Calculated properties

* LaPd2In [R-3m]: HSE06 cell volume V (hexagonal axes, Z = 3) 268.4 Å³, volume per atom 22.37 Å³
* BiZnO3 [R3]: r2SCAN conventional cell volume (hexagonal axes) 380.4 Å³, number of atoms in the cell 30, volume per atom 12.68 Å³
* pyrite-type silicon diphosphide: PBEsol unit cell volume 184.5 Å³, number of atoms in the cell 12
* orthorhombic Cs3Co2O5 [Ama2]: r2SCAN+rVV10 conventional cell volume (40 atoms) 832.8 Å³
* monoclinic RhPt2Sn4 [C2/m]: PET-OMat-S (machine-learned potential) cell volume V 301.4 Å³, number of atoms in the cell 14
* tetragonal Hf3TaIn8 [I4/mmm]: MACE-MPA-0 (machine-learned potential) unit cell volume 552.2 Å³, number of atoms in the cell 24, volume per atom 23.01 Å³
* triclinic C15H22O3 [P1]: r2SCAN+rVV10 conventional cell volume 328.4 Å³, number of formula units Z 1
* Ac2NiReO6 [P21/c]: r2SCAN+U volume of the conventional unit cell 259.6 Å³, number of formula units Z 2
* orthorhombic RhAl3 [Cmcm]: SevenNet-0 (machine-learned potential) cell volume V (Z = 4) 237.6 Å³
* K2Mn7Fe4O20(OH)2 [P1]: r2SCAN+U cell volume V 378.5 Å³, number of atoms in the cell 37
* tetragonal TiHfCN [P4mm]: HSE06 cell volume 87.68 Å³, number of formula units Z 2
* tetragonal NaYCo6F16 [I422]: r2SCAN+U unit cell volume (Z = 2) 544.8 Å³
* NbTiW4CN5 [Pm]: r2SCAN+rVV10 unit-cell volume 121.7 Å³, number of atoms in the cell 12
* Hf4CN3 [C2/m]: PBEsol unit cell volume 184.9 Å³, number of atoms in the cell 16
* rhombohedral Ti2RuP3 [R-3c]: r2SCAN cell volume (hexagonal axes) 531.7 Å³, number of atoms in the cell 36
* monoclinic Ti5MnC6 [C2/m]: r2SCAN volume of the conventional unit cell (Z = 2) 237.6 Å³
* rock-salt scandium(III) nitride [Fm-3m]: AM05 unit cell volume (8 atoms) 89.47 Å³
* monoclinic NbSnSe4 [P2/m]: PBE+D3(BJ) volume of the conventional unit cell 143.1 Å³, number of formula units Z 1
* orthorhombic Ag2Fe3O2F7 [Ima2]: r2SCAN+U cell volume V 714.0 Å³, number of atoms in the cell 56
* CaAlB3O7 [Cmme]: r2SCAN volume of the conventional unit cell 407.5 Å³, number of formula units Z 4
* orthorhombic TiW3 [Immm]: r2SCAN+SOC unit cell volume 126.7 Å³, number of formula units Z 2, volume per atom 15.84 Å³
* orthorhombic Hf4N [Cmmm]: LDA cell volume 175.9 Å³, number of formula units Z 2, volume per atom 17.59 Å³
* tetragonal FeRuPt4Ni4 [P4mm]: PET-OMat-S (machine-learned potential) volume of the unit cell 132.2 Å³, number of formula units Z 1
* alpha-cristobalite gallium(III) phosphate: r2SCAN+D4 cell volume 321.1 Å³, number of atoms in the cell 24, volume per atom 13.38 Å³
* hexagonal Ni2In [P63/mmc]: r2SCAN cell volume V (6 atoms) 81.88 Å³
* A-type dipraseodymium trioxide: vdW-DF2 unit cell volume 85.45 Å³, number of formula units Z 1
* SiO2 [C2]: PBEsol cell volume V (Z = 8) 414.2 Å³
* rhombohedral diindium selenide [R-3m]: r2SCAN unit cell volume (hexagonal axes) 495.0 Å³, number of atoms in the cell 18
* hexagonal CaCd9Co2 [P6/mmm]: PBE cell volume (12 atoms) 241.7 Å³
* hexagonal Gd2Tl2SbBi3 [P6/mmm]: PBE+U unit cell volume 762.0 Å³, number of atoms in the cell 24, volume per atom 31.75 Å³
* hexagonal YNbN2 [P63/mmc]: optB86b-vdW unit cell volume (Z = 2) 96.70 Å³, volume per atom 12.09 Å³
* tetragonal tantalum tetratelluride [P4/mcc]: PBE cell volume 305.8 Å³, number of atoms in the cell 10, volume per atom 30.58 Å³